DFT results

* Ca6Zn2O in P21/c: r2SCAN shear modulus of elasticity 13.1 GPa, Young's modulus 34.0 GPa, Poisson's ratio 0.30, calculated density 2.61 g/cc, bulk modulus of elasticity 26.3 GPa, A^U 1.5
* ZrTi2NiPd3As4 in Pm: r2SCAN shear modulus of elasticity 55.1 GPa, Young's modulus 146 GPa, Poisson's ratio 0.32, calculated density 7.84 g/cc, bulk modulus of elasticity 137 GPa, A^U 0.22
* LiGa2PN4 in I-4: r2SCAN shear modulus of elasticity 113 GPa, Young's modulus 282 GPa
* Ca4RhAu in C2/c: r2SCAN shear modulus of elasticity 15.4 GPa, Young's modulus 40.2 GPa, Poisson's ratio 0.31, calculated density 4.50 g/cc, bulk modulus of elasticity 34.7 GPa, A^U 1.3
* LiErS2 in R-3m: r2SCAN+rVV10 shear modulus of elasticity 36 GPa, Young's modulus 89 GPa
* Y4Te3Se4 in C2/m: r2SCAN+rVV10 shear modulus of elasticity 26 GPa, Young's modulus 66 GPa
* Mn3Pd12Ga in P4/mmm: r2SCAN shear modulus of elasticity 49.9 GPa, Young's modulus 136 GPa, Poisson's ratio 0.36, calculated density 10.6 g/cc, bulk modulus of elasticity 165 GPa, A^U 1.7
* HfNi2ZnAl4 in I4/mmm: r2SCAN shear modulus of elasticity 87.1 GPa, Young's modulus 215 GPa, Poisson's ratio 0.23, calculated density 6.86 g/cc, bulk modulus of elasticity 133 GPa, A^U 0.09
* Zr2Mn2C3 in C2/m: r2SCAN shear modulus of elasticity 126 GPa, Young's modulus 297 GPa, Poisson's ratio 0.18, calculated density 6.35 g/cc, bulk modulus of elasticity 153 GPa, A^U 0.29
* YbCd2Sb2 in P-3m1: r2SCAN+rVV10 shear modulus of elasticity 21.0 GPa, Young's modulus 55.1 GPa, Poisson's ratio 0.31, calculated density 7.65 g/cc, bulk modulus of elasticity 48.9 GPa, A^U 0.16
* CaRhPdP2 in I-4m2: r2SCAN shear modulus of elasticity 46.8 GPa, Young's modulus 126 GPa, Poisson's ratio 0.35, calculated density 6.45 g/cc, bulk modulus of elasticity 134 GPa, A^U 1.5
* ErPdAs in Pnma: r2SCAN shear modulus of elasticity 57.2 GPa, Young's modulus 148 GPa, Poisson's ratio 0.29, calculated density 10.3 g/cc, bulk modulus of elasticity 119 GPa, A^U 0.13